First-principles data

When MnCrF4 (Cmmm, orthorhombic) is calculated with PET-OMat-S (machine-learned potential), the cell volume V (Z = 2) is 162.8 Å³.

When La6ZnSiC2 (P4/mmm, tetragonal) is calculated with PBEsol, the cell volume V (10 atoms) is 262.7 Å³.

When 4H-silicon carbide is calculated with PBEsol, the cell volume V (8 atoms) is 83.11 Å³.

When ScPdCuNi3 (R3m) is calculated with optPBE-vdW, the cell volume V (hexagonal axes, Z = 3) is 239.6 Å³ and the volume per atom is 13.31 Å³.

When CuB2O4 (I-42d) is calculated with revPBE, the cell volume V is 780.4 Å³ and the number of atoms in the cell is 84.

We ran r2SCAN on zincblende lithium fluoride (F-43m, cubic) and found that its cell volume V (Z = 4) is 78.96 Å³.

When RaBaFeWO6 (Cccm, orthorhombic) is calculated with r²SCAN+U, the cell volume V (Z = 4) is 557.6 Å³.

We ran r²SCANh on Y(IO3)2Cl (P-6m2) and found that its cell volume V is 320.8 Å³ and its number of atoms in the cell is 10.